Calculated properties

CaNi2RuO6 (R3)
functional: r2SCAN+U
NN Ni–O separation: 1.94 Å
NN Ru–O separation: 1.95 Å
NN Ca–O separation: 2.23 Å

La3AcCu2O8 (P4mm)
functional: r²SCAN
NN Cu–O separation: 2.01 Å
NN La–O separation: 2.37 Å
NN Ac–O separation: 2.44 Å

Nd2Re3B6 (C2/c)
functional: r²SCAN
NN B–B separation: 1.80 Å
NN Re–B separation: 2.12 Å
NN Nd–B separation: 2.74 Å

Mg3BiSb (P-1)
functional: r2SCAN+rVV10
NN Mg–Bi separation: 2.85 Å
NN Mg–Sb separation: 2.89 Å

Sc3SiN (P4/mbm)
functional: r²SCAN
NN Sc–N separation: 2.19 Å
NN Sc–Si separation: 2.81 Å

Ca2ZnBi2 (Ibam)
functional: r2SCAN+rVV10
NN Zn–Bi separation: 2.79 Å
NN Ca–Zn separation: 3.11 Å

Tl3PmAc2Se6 (C2/m)
functional: r2SCAN+rVV10
NN Pm–Se separation: 2.96 Å
NN Ac–Se separation: 3.10 Å
NN Tl–Se separation: 3.30 Å

LaMgSn (I4/mmm)
functional: r²SCAN
NN Mg–Sn separation: 3.14 Å
NN La–Sn separation: 3.29 Å